- intermetallic Ba6IrAg2 (space group P21/c): DFT (r2SCAN) average QTAIM charge of Ba 0.85 e, average QTAIM charge of Ir -2.05 e, average QTAIM charge of Ag -1.52 e